## Fe5Al4 (I4/mmm)
r2SCAN+DMFT at 600 K with a fixed double counting results
spectral weight on magnetic ions normalised to the total at the poorer edge of the DMFT energy gap, assigned 0 if there is no gap or a broad band sets it: 0.00 %
DMFT average long-lived local moment per Fe atom: 1.48 Bohr magnetons

## NaCo2Se2 (sodium cobalt selenide) (I4/mmm), double counting: fixed, bands: pbesol, kelvin: 600
PBEsol+DMFT at 600 K with a fixed double counting results
spectral weight on magnetic ions normalised to the total at the poorer edge of the DMFT energy gap, assigned 0 if there is no gap or a broad band sets it: 0.00 %

## intermetallic Nb2Fe (I4/mmm), j: 0.2, double counting: fixed, bands: r2scan, kelvin: 600
r2SCAN+DMFT at 600 K with J = 0.2 eV and a fixed double counting results
spectral weight on magnetic ions normalised to the total at the poorer edge of the DMFT energy gap, assigned 0 if there is no gap or a broad band sets it: 0.00 %

## Ti4ScLuLi8Te13 (P3m1)
r2SCAN+DMFT at 600 K with a fixed double counting results
spectral weight on magnetic ions normalised to the total at the poorer edge of the DMFT energy gap, assigned 0 if there is no gap or a broad band sets it: 0.00 %

## FeCuAl (P4/nmm)
PBEsol+DMFT at 600 K with a fixed double counting results
spectral weight on magnetic ions normalised to the total at the poorer edge of the DMFT energy gap, assigned 0 if there is no gap or a broad band sets it: 0.00 %

## Co6CuP4 (P-6m2)
PBEsol+DMFT at 600 K with a fixed double counting results
spectral weight on magnetic ions normalised to the total at the poorer edge of the DMFT energy gap, assigned 0 if there is no gap or a broad band sets it: 0.00 %

## Ni3SiH (Pm-3m), double counting: fixed, bands: r2scan, kelvin: 600
r2SCAN+DMFT at 600 K with a fixed double counting results
spectral weight on magnetic ions normalised to the total at the poorer edge of the DMFT energy gap, assigned 0 if there is no gap or a broad band sets it: 0.00 %

## intermetallic La4Ni3Zn (Pmm2)
r2SCAN+DMFT at 600 K with a fixed double counting results
spectral weight on magnetic ions normalised to the total at the poorer edge of the DMFT energy gap, assigned 0 if there is no gap or a broad band sets it: 0.00 %

## Fe5Al4Si (iron aluminum silicide) (P4/mmm)
r2SCAN+DMFT at 600 K with a fixed double counting results
spectral weight on magnetic ions normalised to the total at the poorer edge of the DMFT energy gap, assigned 0 if there is no gap or a broad band sets it: 0.00 %